* SnGe3Se2Te2 (space group C2/m): PBEsol cell volume 397.1 Å³, number of atoms in the cell 16
* BaMgSbBr (space group P4/nmm): r2SCAN unit cell volume 260.3 Å³, number of atoms in the cell 8
* AgZnScSe3 (space group R3m): r2SCAN conventional cell volume (hexagonal axes) 876.6 Å³, number of atoms in the cell 36
* RuNiSi4 (space group R-3m): r2SCAN unit cell volume (hexagonal axes) 250.2 Å³, number of atoms in the cell 18, volume per atom 13.90 Å³
* GaB2N3 (space group P3m1): PBEsol unit-cell volume 45.62 Å³, number of atoms in the cell 6
* Cd2PdF8 (space group C2/m): r2SCAN volume of the unit cell 297.9 Å³, number of atoms in the cell 22
* HfZr2S2Se4 (space group P3m1): vdW-DF2 volume of the unit cell (9 atoms) 244.0 Å³
* α-lithium aluminate (space group R-3m): r2SCANh volume of the unit cell (hexagonal axes) 95.04 Å³, number of formula units Z 3
* SrPd (space group C2/m): PBEsol volume of the unit cell (8 atoms) 260.5 Å³, volume per atom 32.56 Å³
* Y2In4O9 (space group Cm): PBEsol volume of the unit cell (30 atoms) 381.8 Å³
* Cs2CuBr3 (space group C2/c): r2SCAN+rVV10 volume of the conventional unit cell (24 atoms) 859.9 Å³
* BaGa5 (space group P6/mmm): MACE-MPA-0 (machine-learned potential) cell volume 140.9 Å³, number of formula units Z 1, volume per atom 23.48 Å³
* Cd6S3TeSe2 (space group P31m): PET-OMat-S+D3(BJ) (machine-learned potential) unit cell volume 333.9 Å³, number of atoms in the cell 12, volume per atom 27.83 Å³
* alpha-lanthanum: revPBE+D3 volume of the conventional unit cell 134.4 Å³, number of atoms in the cell 4
* Ra2Sr2Sb2O (space group I4/mmm): r2SCAN+rVV10 cell volume V (Z = 2) 478.7 Å³, volume per atom 34.19 Å³
* HfTiRu2 (space group P4/mmm): r2SCAN unit cell volume (4 atoms) 62.60 Å³
* NbO2 (niobium dioxide) (space group R3m): rVV10 conventional cell volume (hexagonal axes, Z = 3) 113.4 Å³
* CaSnF6 (space group R-3): r2SCAN volume of the unit cell (hexagonal axes, Z = 3) 412.6 Å³
* SrPt2Zn3 (space group P6/mmm): LDA unit cell volume (6 atoms) 104.0 Å³, volume per atom 17.33 Å³
* rock-salt zirconium carbide: LDA unit cell volume 99.42 Å³, number of formula units Z 4
* chalcopyrite MgGeSb2: r2SCAN+rVV10 cell volume V (Z = 4) 496.6 Å³
* HfCoNi3Ga3 (space group I2_12_12_1): r2SCAN volume of the unit cell 407.8 Å³, number of formula units Z 4
* Zn3Ge3P4F4 (space group Imm2): PBE cell volume 537.4 Å³, number of atoms in the cell 28
* V2P3O10 (space group P2_1/m): r2SCAN+U unit cell volume 349.5 Å³, number of formula units Z 2, volume per atom 11.65 Å³
* L11 CuNi: optB86b-vdW volume of the unit cell (hexagonal axes) 66.23 Å³, number of formula units Z 3, volume per atom 11.04 Å³
* MgCd2Zn2Te5 (space group R3m): PBE cell volume (hexagonal axes) 994.5 Å³, number of atoms in the cell 30, volume per atom 33.15 Å³
* Ga4Al3Sb4As3 (space group Imm2): r2SCAN+SOC unit cell volume 738.8 Å³, number of formula units Z 2
* ZrGeO4 (zirconium germanate) (space group P-4m2): PBE unit cell volume (6 atoms) 65.91 Å³, volume per atom 10.99 Å³
* Nb3InBi (space group P4mm): r2SCAN+rVV10 volume of the conventional unit cell 211.8 Å³, number of formula units Z 2, volume per atom 21.18 Å³
* MgHg2S3 (space group Cc): r2SCAN volume of the unit cell 596.4 Å³, number of atoms in the cell 24
* V4Fe4BiSb3 (space group P-43m): PBEsol volume of the unit cell (12 atoms) 190.6 Å³, volume per atom 15.88 Å³
* ZnHfO3 (space group R3c): r2SCAN unit-cell volume (hexagonal axes, 30 atoms) 344.3 Å³